Computed values

| Formula | Symmetry | Theory | Volume of the conventional unit cell [Å³] | Number of formula units Z | Volume per atom [Å³] |
|---|---|---|---|---|---|
| orthorhombic HfGe₂TiO₈ | No. 65 | PBEsol | 250.2 | 2 | 10.42 |